Compound	Space group	System	Theory	Remark	Result
RbK3Te2	P-4m2, tetragonal	-	r2SCAN+rVV10	-	5p orbital population per Te atom (occupied states) 5.4; centre of gravity of the occupied Te 5p states with respect to the top of the valence band -0.26 eV
Cs4MoS4	P-43m, cubic	-	DFT-PBEsol	doubtful: the gap is so narrow that the bands may be inverted	mh* (harmonic average over directions) 1.670 m_0
Ba(AsF3)(AsF6)2	P212121	-	DFT-HSE06	-	calculated energy gap 7.1 eV
Hg3CdS4	Pmn21, orthorhombic	substitutional lithium impurity at the cadmium site (Li_{Cd})	r2SCAN+rVV10 with HSE06 band edges	-	trap level Et − Ev (+/-) 0.21 eV; trap depth Ec − Et (+/-) 0.68 eV
RbVBr3	P63cm, hexagonal	-	r2SCAN+U+rVV10	-	calculated direct gap Eg^dir 3.18 eV
LiBeBO3	P-1, triclinic	T/K = 300	DFT-r2SCAN	-	median heat-carrier speed in the most thermally conductive direction 3.5 km s⁻¹; median phonon scattering time for heat-carrying modes in the direction of best heat conduction 11 ps
FrRbVSe3	C2/m	-	r2SCAN+rVV10	-	valence-band separation Ev1 − Ev2 within the VBM spin channel 0.00 eV
VFe6Si	P4/mmm	-	DFT-r2SCAN	-	local magnetic moment on V -1.53 Bohr magnetons; local magnetic moment on Si -0.10 Bohr magnetons